Calculated properties

In₅N₂As₂Sb [R3m, rhombohedral] / r2SCAN / lattice constant a: 4.034 Å / lattice constant c: 51.22 Å / density: 6.030 g/cm³ / mean distance to the nearest neighbour: 2.380 Å
Y₃Ir₂Ge₄ [C2/m, monoclinic] / r2SCAN / unscreened plasma energy of free electrons: 2.72 eV / least unscreened plasma energy over polarisations: 2.06 eV / lowest plasmon: 15.70 eV / sunlight absorbed by an opaque piece: 49 % / daylight through a 10 nm film: 25 % / width of hyperbolic range: 0.00 eV
manganese(II) niobate [Pbcn, orthorhombic], at 600 K / r2SCAN+U / median free path (heat carriers): 12 nm / median speed (heat carriers): 3.0 km/s / median lifetime (heat carriers): 3.7 ps
Ba₄AgCuO₆ [Cmcm, orthorhombic] / HSE06 / electronic permittivity: 4.73 / refractive index: 2.18 / birefringence: 0.060 / reflectance below the gap: 0.137 / electronic polarisability: 28.1 Å³ per formula unit
niobium(IV) fluoride [I4/mmm, tetragonal] / r2SCAN+rVV10 shifted to the HSE06 gap / refractive index at long wavelengths: 1.71 / electronic permittivity: 2.93 / refractive index at 589 nm: 1.77 / birefringence at long wavelengths: 0.020 / birefringence at 589 nm: 0.033 / onset of direct absorption at 1 per μm: 3.47 eV
Mg6MnN5 [P63/mcm] / r2SCAN / electrons per atom (filled shells, Mn 3d): 5.5 / band centre from the valence band top (filled shells, Mn 3d): -2.64 eV / electrons per atom (filled shells, N 2p): 4.8 / band centre from the valence band top (filled shells, N 2p): -2.95 eV
crystalline Hf₃Cd on a-Al₂O₃, with 7 O/nm² at the interface / r2SCAN (remark: a learned potential made the glass) / work function of the parted electrode: 3.910 eV / unrelaxed work of separation: 2.633 J/m²
ordered GaTe₀.₂₅Se₀.₂₅S₀.₅, free-standing 2D crystal / HSE06 (remark: doubtful) / ionization energy: 6.07 eV
C₁₃H₁₆N₄O₂ [P1̄, triclinic] / HSE06 / theoretical band gap: 3.61 eV
Nb2Ru3Si2 [R3m] / r2SCAN (remark: signs depend on the cell's orientation) / piezoelectric stress coefficient (e15): -0.46 C/m² / piezoelectric stress coefficient (e22): 0.06 C/m² / piezoelectric stress coefficient (e31): -0.14 C/m² / piezoelectric stress coefficient (e33): 0.77 C/m²
Ba₂Au₃Ga₅ [Ibam, orthorhombic] / r2SCAN / states at Fermi level with spin-orbit coupling: 0.45 per eV per atom
V₄O₇F₅ [P1, triclinic] / r2SCAN+U / bulk over shear modulus: 0.64 / longitudinal sound speed: 4.76 km/s / transverse sound speed: 3.38 km/s / mean sound speed: 3.66 km/s / Debye temperature: 472 K / minimum lattice thermal conductivity: 1.2 W/(m K)
Y₂HgI₂ [R3̄m, rhombohedral] / r2SCAN+rVV10 / volume: 32.9 Å³/atom
Ba3SiS5 [Pnma], Bi on S's site / the study of a defect (r2SCAN+rVV10, against HSE06's band edges) / defect's formation energy in mid-gap, under the growth that favours it: 1.76 eV
Fe₂Mo [P6₃/mmc, hexagonal] / PBEsol (remark: doubtful: the average over energy may be far from the value at the Fermi level itself, and can even change the other way) / density of states within about 0.4 eV of the Fermi level: 1.230 states/eV per atom
Cd₃BeS₄ [I4̄2m, tetragonal], hole carriers / HSE06 with spin–orbit coupling / Seebeck coefficient at 300 K (doping 1e+18 per cm³): 549 μV/K / Seebeck coefficient at 300 K (doping 1e+19 per cm³): 356 μV/K / Seebeck coefficient at 300 K (doping 1e+20 per cm³): 190 μV/K / Seebeck coefficient at 300 K (doping 1e+21 per cm³): 80 μV/K